First-principles data

Compound; Symmetry; Method; Unit cell volume (4 atoms) [Å³]
MnNi2Cu; P4/mmm, #123; r²SCAN; 45.72